Computed values

r2SCAN meta-GGA run on RbEr2Cu3S5 (Cmcm) finished: elastic shear modulus = 37.1 GPa, Young's modulus = 92.7 GPa, Poisson's ratio = 0.25, density = 5.78 g cm⁻³, B = 61.5 GPa, universal anisotropy factor A_U = 0.28
HSE06 hybrid DFT run on Ga0.867B0.133N (P63mc, No. 186), random-alloy phase finished: theoretical band-gap energy = 3.2 eV
r²SCAN+rVV10 run on Rb2NpS4 (rubidium neptunium sulfide) (I4/mmm, No. 139) finished: elastic shear modulus = 13.5 GPa, Young's modulus = 35.6 GPa, Poisson's ratio = 0.32, density = 4.15 g cm⁻³, B = 32.2 GPa, universal anisotropy factor A_U = 6.4
r2SCAN meta-GGA run on Sc6GeP2S3 (C2/m, No. 12) finished: average volume per atom = 19 Å3/atom
r²SCAN+SOC run on Na3As (sodium arsenide) (P63/mmc, No. 194), n-type carriers (remark: The undoped crystal's own electrons and holes change the coefficient by 10 μV/K or more up to 10¹⁸ per cm³ at 900 K, and the second set's often at heavier doping and lower temperature too. Those values hang on the gap, and on giving electrons and holes the same relaxation time. r2SCAN usually makes a gap too narrow. HSE06 gives these bands a gap of 0.66 eV) finished: absolute Seebeck coefficient S(T = 300 K) at doping level N = 1e+18 cm⁻³ = -209 μV/K, absolute Seebeck coefficient S(T = 300 K) at doping level N = 1e+19 cm⁻³ = -72 μV/K, absolute Seebeck coefficient S(T = 300 K) at doping level N = 1e+20 cm⁻³ = -22 μV/K
r²SCAN+U run on Sr3YFeO6 (strontium yttrium iron oxide) (R-3c, No. 167) finished: mean Fe spin moment together with the spin it induces in its surroundings = 5 Bohr magnetons
r2SCAN meta-GGA run on BaAgIn2Ge (barium silver indium germanide) (Imm2, No. 44) finished: number of electrons in occupied 5p states per In atom = 2.3, band center ε_5p − E_F of occupied In states = -3.03 eV, number of electrons in occupied 4s states per Ge atom = 1.5, band center ε_4s − E_F of occupied Ge states = -8.53 eV, number of electrons in occupied 4p states per Ge atom = 3.3, band center ε_4p − E_F of occupied Ge states = -2.62 eV
DFT (PBEsol) run on Ta-Sn compound Ta5Sn (Cmmm, No. 65) finished: minimum optical phonon frequency ω_min at the Γ point (imaginary modes negative) = 65.26 cm⁻¹